Simulation summary

r2SCAN gives tetragonal Ag5 Al1 Ca2 Zn2 in P4/mbm, tetragonal an interband ε2 (3 eV) of 4.0 and an interband ε2 (5 eV) of 4.0.
r2SCAN predicts that orthorhombic Sn3 Sr2 Zn1 in Pmm2, orthorhombic has an interband ε2 (0.5 eV) of 41, an interband ε2 (0.75 eV) of 18, an interband ε2 (1 eV) of 17, an interband ε2 (1.25 eV) of 14, an interband ε2 (1.5 eV) of 13 and an interband ε2 (2 eV) of 18.
r2SCAN predicts that orthorhombic Al1 N1 Zr3 in Cmcm, orthorhombic has an interband ε2 (3 eV) of 12 and an interband ε2 (5 eV) of 6.8.
r2SCAN+rVV10 gives rock-salt HoTe in Fm3̄m, cubic an interband ε2 (0.5 eV) of 3.7, an interband ε2 (0.75 eV) of 2.5, an interband ε2 (1 eV) of 1.8, an interband ε2 (1.25 eV) of 1.9, an interband ε2 (1.5 eV) of 2.5 and an interband ε2 (2 eV) of 3.0.
r2SCAN gives orthorhombic Ag1 Ga2 Sc1 in Pnma, orthorhombic an interband ε2 (0.5 eV) of 39, an interband ε2 (0.75 eV) of 39, an interband ε2 (1 eV) of 35, an interband ε2 (1.25 eV) of 36, an interband ε2 (1.5 eV) of 34 and an interband ε2 (2 eV) of 31.
r2SCAN predicts that Ti2Cr3Si in R-3m has an interband ε2 (0.5 eV) of 60, an interband ε2 (0.75 eV) of 49, an interband ε2 (1 eV) of 38, an interband ε2 (1.25 eV) of 37, an interband ε2 (1.5 eV) of 38 and an interband ε2 (2 eV) of 28.
r2SCAN gives Ti5Al2Sn in I4/mmm an interband ε2 (3 eV) of 13 and an interband ε2 (5 eV) of 7.4.
r2SCAN gives tetragonal As3 Ca2 Pd2 Pt2 in I4̄m2, tetragonal an interband ε2 (0.5 eV) of 25, an interband ε2 (0.75 eV) of 20, an interband ε2 (1 eV) of 24, an interband ε2 (1.25 eV) of 22, an interband ε2 (1.5 eV) of 20 and an interband ε2 (2 eV) of 15.
r2SCAN predicts that tetragonal Ca1 Cu3 La2 in P4/mmm, tetragonal has an interband ε2 (3 eV) of 8.1 and an interband ε2 (5 eV) of 7.6.
r2SCAN gives Zn2Sb in C2/m an interband ε2 (3 eV) of 22 and an interband ε2 (5 eV) of 3.9.
r2SCAN+rVV10 predicts that tetragonal Sb2 Sn1 Sr1 in I4/mcm, tetragonal has an interband ε2 (0.5 eV) of 0.75, an interband ε2 (0.75 eV) of 2.3, an interband ε2 (1 eV) of 5.8, an interband ε2 (1.25 eV) of 10, an interband ε2 (1.5 eV) of 12 and an interband ε2 (2 eV) of 21.
r2SCAN predicts that cubic Ag1 Ca1 Cu1 Y1 in F4̄3m, cubic has an interband ε2 (3 eV) of 5.1 and an interband ε2 (5 eV) of 5.6.
r2SCAN gives Nb6VAu in Cmmm an interband ε2 (0.5 eV) of 145, an interband ε2 (0.75 eV) of 94, an interband ε2 (1 eV) of 80, an interband ε2 (1.25 eV) of 51, an interband ε2 (1.5 eV) of 38 and an interband ε2 (2 eV) of 25.
r2SCAN predicts that rhombohedral Mn2 N1 Rh1 in R3m, rhombohedral has an interband ε2 (0.5 eV) of 97, an interband ε2 (0.75 eV) of 82, an interband ε2 (1 eV) of 49, an interband ε2 (1.25 eV) of 34, an interband ε2 (1.5 eV) of 25 and an interband ε2 (2 eV) of 18.
r2SCAN gives orthorhombic Mo1 Zr1 in Imma, orthorhombic an interband ε2 (3 eV) of 22 and an interband ε2 (5 eV) of 12.
r2SCAN predicts that tetragonal Cu3 Ge4 Ir1 Y2 in P4̄m2, tetragonal has an interband ε2 (3 eV) of 12 and an interband ε2 (5 eV) of 9.0.